Li$_{4}$Bi$_{3}$ (#71) was studied in vdW-DF3-opt2, where its volume of the conventional unit cell (Z = 2) equals 314.6 Å³.
SnVS$_{4}$ (#160) was studied in r2SCAN+rVV10, where its unit cell volume (hexagonal axes) equals 362.3 Å³ and its number of atoms in the cell equals 18.
KCoCl$_{3}$ (#15) was studied in r2SCAN+rVV10, where its unit cell volume equals 541.8 Å³ and its number of atoms in the cell equals 20.
Within GGA-PBEsol, KAu$_{2}$AsSe$_{4}$ (#23) (remark: doubtful: two programs disagree under PBEsol) is found to have a unit cell volume of 444.5 Å³ and a number of atoms in the cell of 16.
NbOI$_{3}$ (#5) was studied in rev-vdW-DF2, where its volume of the conventional unit cell equals 617.7 Å³ and its number of atoms in the cell equals 20.
SnSi$_{3}$O$_{8}$ (#143) was studied in CHGNet 0.3.0 (machine-learned potential), where its unit cell volume equals 216.7 Å³ and its number of atoms in the cell equals 12.
YSc$_{3}$P$_{4}$ (#166) was studied in PET-OMAD-S (machine-learned potential), where its unit cell volume (hexagonal axes) equals 457.1 Å³ and its number of atoms in the cell equals 24.
Within r2SCAN meta-GGA, BaCaMg (#129) is found to have a unit cell volume (6 atoms) of 254.2 Å³.
Sr$_{2}$PdH$_{4}$ (#139) was studied in r2SCAN meta-GGA, where its volume of the conventional unit cell equals 209.5 Å³, its number of formula units Z equals 2 and its volume per atom equals 14.96 Å³.
GaAlAs2 (P3m1) was studied in r2SCAN+D4, where its unit cell volume (4 atoms) equals 90.29 Å³ and its volume per atom equals 22.57 Å³.
CdHg$_{3}$O$_{4}$ (#6) was studied in rVV10, where its unit cell volume equals 129.6 Å³, its number of formula units Z equals 1 and its volume per atom equals 16.20 Å³.
Co7Cu (Imm2) was studied in MACE-MPA-0 (machine-learned potential), where its volume of the conventional unit cell equals 176.1 Å³ and its number of atoms in the cell equals 16.
TiZr$_{2}$Ge (#166) was studied in r2SCAN meta-GGA (remark: not the ground state), where its cell volume (hexagonal axes, 12 atoms) equals 231.5 Å³.
Within r2SCAN meta-GGA, Y$_{3}$Ni$_{2}$Al$_{2}$Si$_{2}$ (#38) is found to have a conventional cell volume (Z = 2) of 327.1 Å³ and a volume per atom of 18.17 Å³.
Cd$_{2}$Hg$_{3}$Se$_{2}$Te$_{3}$ (#8) was studied in MACE-MPA-0 (machine-learned potential), where its volume of the unit cell equals 686.2 Å³, its number of atoms in the cell equals 20 and its volume per atom equals 34.31 Å³.
Within GGA-PBEsol, Os4HgPb (P-6m2) is found to have a volume of the unit cell of 99.27 Å³ and a number of atoms in the cell of 6.
Within r2SCAN+rVV10, UTiC2 (Pnma) is found to have a cell volume V of 202.7 Å³ and a number of formula units Z of 4.
Al$_{4}$N$_{3}$As (#25) was studied in r2SCAN meta-GGA, where its unit-cell volume equals 101.2 Å³, its number of formula units Z equals 1 and its volume per atom equals 12.65 Å³.
CdZrO$_{2}$Br$_{2}$ (#99) was studied in PET-OMAD-S+D3(BJ) (machine-learned potential), where its cell volume V equals 105.9 Å³ and its number of atoms in the cell equals 6.
Ba$_{2}$YCu$_{3}$O$_{7}$ (#47) was studied in BLYP, where its cell volume V (13 atoms) equals 185.8 Å³.
MgYPt2Si2 (P-3m1) was studied in SCAN, where its volume of the unit cell (6 atoms) equals 102.3 Å³.
Within r2SCAN meta-GGA, Hf$_{2}$CoCu (#123) is found to have a cell volume (Z = 1) of 63.85 Å³ and a volume per atom of 15.96 Å³.
Within r2SCAN meta-GGA, PdTl$_{2}$As (#160) is found to have a volume of the conventional unit cell (hexagonal axes, 12 atoms) of 319.0 Å³.
Within MACE-MPA-0 (machine-learned potential), SnGe5 (P21/m) is found to have a unit cell volume of 301.7 Å³ and a number of formula units Z of 2.
ZrVSe$_{2}$Te$_{2}$ (#156) was studied in rVV10, where its cell volume (Z = 1) equals 157.3 Å³ and its volume per atom equals 26.22 Å³.
NaInO$_{2}$ (#166) was studied in r2SCAN meta-GGA, where its conventional cell volume (hexagonal axes, Z = 3) equals 148.4 Å³ and its volume per atom equals 12.37 Å³.
Within r2SCAN meta-GGA, L12 YPd$_{3}$ (#221) is found to have a volume of the conventional unit cell (Z = 1) of 68.92 Å³.
Co$_{2}$SnSi (#44) was studied in MACE-MPA-0 (machine-learned potential), where its unit cell volume equals 355.1 Å³, its number of atoms in the cell equals 24 and its volume per atom equals 14.80 Å³.
Within HSEsol+SOC, Co$_{3}$GaC (#221) is found to have a cell volume of 48.46 Å³, a number of atoms in the cell of 5 and a volume per atom of 9.691 Å³.
Cu3AsS3Se (Amm2) was studied in PET-OMat-S (machine-learned potential), where its cell volume (32 atoms) equals 621.9 Å³.
Within r2SCAN meta-GGA, MoGe2 (P6222) is found to have a unit cell volume of 135.3 Å³ and a number of formula units Z of 3.
Cs$_{2}$SnPbI$_{6}$ (#83) was studied in PET-MAD-S 1.6 (machine-learned potential), where its unit cell volume equals 483.6 Å³ and its number of atoms in the cell equals 10.